Calculated properties

Pb4Y3BiO14 (R-3m, #166)
functional: HSE06 hybrid DFT
theoretical band gap: 2.47 eV

BaAgF6 (P-1, #2)
functional: HSE06 hybrid DFT
theoretical band gap: 2.18 eV

yttrium iodide (R-3, #148)
functional: HSE06 hybrid DFT
theoretical band gap: 3.67 eV

CsAu(NH3) (C2/c, #15)
functional: HSE06 hybrid DFT
theoretical band gap: 1.10 eV

ordered Cd0.5Zn0.5S0.75Se0.25 (Pmm2, #25)
functional: DD-RSH-CAM
theoretical band gap: 2.78 eV

Mg2ZnAs2 (Fdd2, #43)
functional: DD-r2SCANH with spin-orbit coupling
theoretical band gap: 0.76 eV

CaCuAu3 (I4mm)
functional: HSE06 hybrid DFT
theoretical band gap: 0.00 eV

RuNi3 (I4/mmm, #139)
functional: AM05
theoretical band gap: 0.00 eV

TiPdPtZn (F-43m, #216)
functional: r2SCAN meta-GGA
theoretical band gap: 0.00 eV

Li2RaMg(PO4)2 (P-3)
functional: r2SCAN meta-GGA
theoretical band gap: 6.10 eV

KU3O9 (P6/mmm, #191)
functional: r2SCAN meta-GGA
theoretical band gap: 0.00 eV

NaSbAt4 (C2/m, #12)
functional: r2SCAN+rVV10
theoretical band gap: 1.08 eV

Na2CrRh2Se6 (C2/m, #12)
functional: r2SCAN meta-GGA
theoretical band gap: 0.00 eV

CsAt2 (I4/mmm)
functional: HSE06 hybrid DFT
theoretical band gap: 1.78 eV

AlxGa1−xN (x = 0.5) (P6_3mc, #186), randomly mixed alloy
functional: HSE06 hybrid DFT
theoretical band gap: 4.29 eV

ferroelectric RbH2AsO4
functional: HSE06 hybrid DFT
theoretical band gap: 6.05 eV

Pb3Sn2Se5, (010) film, about 9 Å thick ({100} on the underlying cubic axes), with Zn for the outermost Sn
functional: GGA-PBEsol
theoretical band gap: 0.31 eV

FeGeOTe (Pbcm)
functional: HSE06 hybrid DFT
theoretical band gap: 0.84 eV

Li2CaPbF8 (I-4, #82)
functional: HSE06 hybrid DFT
theoretical band gap: 5.17 eV

Li4Mg24Zn8Hf3O40 (P1, #1)
functional: HSE06 hybrid DFT
theoretical band gap: 5.10 eV

(110) TiRu2Ge surface (Fm-3m, #225), film thickness 8.5 Å
functional: HSE06 hybrid DFT
theoretical band gap: 0.00 eV

Mg2Pd3Si (Cmmm, #65)
functional: r2SCAN meta-GGA
theoretical band gap: 0.00 eV

Ni7IrZn4 (P-1, #2)
functional: r2SCAN meta-GGA
theoretical band gap: 0.00 eV

ZrNb4 (C2/m, #12)
functional: GGA-PBEsol
theoretical band gap: 0.00 eV

CaYbFeN2 (C2/m, #12)
functional: r2SCAN meta-GGA
theoretical band gap: 0.00 eV

Ag10CoNi (I4/mmm, #139)
functional: PBEsol+SOC
theoretical band gap: 0.00 eV

ordered Sn0.5Si1.5GeN4 (Pm, #6)
functional: r2SCAN meta-GGA
theoretical band gap: 3.08 eV

GeS2 (Ibam), on the lattice of SiS2
functional: HSE06+D3
theoretical band gap: 3.24 eV
measured: unstrained GeS2 (amorphous): optical gap = 3.15 eV

RaU(PO4)2 (C2/c, #15)
functional: HSE06 hybrid DFT
theoretical band gap: 3.36 eV

Ni3TiSn2(PO4)6 (R3, #146)
functional: HSE06 hybrid DFT
theoretical band gap: 3.54 eV

silver phosphate (I-42m, #121)
functional: HSE06 hybrid DFT
theoretical band gap: 1.71 eV

(110) cadmium fluoride surface (P4_2/mnm, #136), film thickness 10.8 Å
functional: HSEsol+SOC
theoretical band gap: 4.37 eV
measured: bulk CdF2 (Fm-3m): band gap = 8.0 eV (approximate)